Computed values

| compound | space group | theory | conventional cell volume [Å³] | number of atoms in the cell | volume per atom [Å³] |
|---|---|---|---|---|---|
| SrCoN | Pbcm | r2SCAN | 429.8 | 24 | 17.91 |